1. orthorhombic Na<sub>3</sub>B<sub>6</sub>O<sub>10</sub>Br [No. 62]: r²SCAN + spin-orbit coupling r2SCAN gap with the coupling 5.36 eV